DFT results

| Formula | Symmetry | Theory | Result |
|---|---|---|---|
| filled skutterudite PrRu4Sb12 | - | r2SCAN meta-GGA | imaginary part of the interband dielectric function at 0.5 eV 11; imaginary part of the interband dielectric function at 0.75 eV 3.5; imaginary part of the interband dielectric function at 1 eV 7.2; imaginary part of the interband dielectric function at 1.25 eV 24; imaginary part of the interband dielectric function at 1.5 eV 17; imaginary part of the interband dielectric function at 2 eV 19 |
| Ag3Zn2Al | Cmmm | r2SCAN meta-GGA | imaginary part of the interband dielectric function at 3 eV 13; imaginary part of the interband dielectric function at 5 eV 2.4 |
| ScZn5 | P6/mmm | r2SCAN meta-GGA | imaginary part of the interband dielectric function at 0.5 eV 26; imaginary part of the interband dielectric function at 0.75 eV 19; imaginary part of the interband dielectric function at 1 eV 20; imaginary part of the interband dielectric function at 1.25 eV 22; imaginary part of the interband dielectric function at 1.5 eV 23; imaginary part of the interband dielectric function at 2 eV 19 |
| germanium phosphide | R-3m | r2SCAN+rVV10 | imaginary part of the interband dielectric function at 0.5 eV 0.00; imaginary part of the interband dielectric function at 0.75 eV 0.00; imaginary part of the interband dielectric function at 1 eV 0.01; imaginary part of the interband dielectric function at 1.25 eV 0.03; imaginary part of the interband dielectric function at 1.5 eV 0.13; imaginary part of the interband dielectric function at 2 eV 2.2 |
| CuMnS2 | P-4m2 | r2SCAN meta-GGA | imaginary part of the interband dielectric function at 3 eV 5.8; imaginary part of the interband dielectric function at 5 eV 2.1 |
| Mg2In6Ga | C2/m | r2SCAN meta-GGA | imaginary part of the interband dielectric function at 0.5 eV 223; imaginary part of the interband dielectric function at 0.75 eV 138; imaginary part of the interband dielectric function at 1 eV 92; imaginary part of the interband dielectric function at 1.25 eV 63; imaginary part of the interband dielectric function at 1.5 eV 39; imaginary part of the interband dielectric function at 2 eV 16 |
| Mo3Al2GeSi3 | C2 | r2SCAN meta-GGA | imaginary part of the interband dielectric function at 0.5 eV 26; imaginary part of the interband dielectric function at 0.75 eV 11; imaginary part of the interband dielectric function at 1 eV 6.8; imaginary part of the interband dielectric function at 1.25 eV 7.5; imaginary part of the interband dielectric function at 1.5 eV 12; imaginary part of the interband dielectric function at 2 eV 17 |
| Ca2Rh2O7 | Fd-3m | r2SCAN meta-GGA | imaginary part of the interband dielectric function at 0.5 eV 37; imaginary part of the interband dielectric function at 0.75 eV 16; imaginary part of the interband dielectric function at 1 eV 11; imaginary part of the interband dielectric function at 1.25 eV 8.7; imaginary part of the interband dielectric function at 1.5 eV 4.6; imaginary part of the interband dielectric function at 2 eV 2.5 |
| FeSi3 | P21/m | r2SCAN meta-GGA | imaginary part of the interband dielectric function at 3 eV 22; imaginary part of the interband dielectric function at 5 eV 17 |
| LaIn2SnTe4 | P2/m | r2SCAN+rVV10 | imaginary part of the interband dielectric function at 3 eV 20; imaginary part of the interband dielectric function at 5 eV 6.3 |
| ordered SnSe0.8S0.2 | I4/mmm | r2SCAN+rVV10 | imaginary part of the interband dielectric function at 3 eV 18; imaginary part of the interband dielectric function at 5 eV 4.5 |
| CmPd3 | Pm-3m | r2SCAN meta-GGA | imaginary part of the interband dielectric function at 0.5 eV 4.6; imaginary part of the interband dielectric function at 0.75 eV 1.6; imaginary part of the interband dielectric function at 1 eV 1.2; imaginary part of the interband dielectric function at 1.25 eV 6.2; imaginary part of the interband dielectric function at 1.5 eV 13; imaginary part of the interband dielectric function at 2 eV 8.2 |
| Ti4SnSiC2 | P-6m2 | r2SCAN meta-GGA | imaginary part of the interband dielectric function at 3 eV 15; imaginary part of the interband dielectric function at 5 eV 12 |
| SrZn2AlGe | I4mm | r2SCAN meta-GGA | imaginary part of the interband dielectric function at 3 eV 19; imaginary part of the interband dielectric function at 5 eV 5.2 |
| Ba2CuZn3Ge4 | P-4m2 | r2SCAN meta-GGA | imaginary part of the interband dielectric function at 0.5 eV 76; imaginary part of the interband dielectric function at 0.75 eV 43; imaginary part of the interband dielectric function at 1 eV 18; imaginary part of the interband dielectric function at 1.25 eV 12; imaginary part of the interband dielectric function at 1.5 eV 8.5; imaginary part of the interband dielectric function at 2 eV 15 |
| Y2AlSi3 | Fmmm | r2SCAN meta-GGA | imaginary part of the interband dielectric function at 3 eV 9.7; imaginary part of the interband dielectric function at 5 eV 9.4 |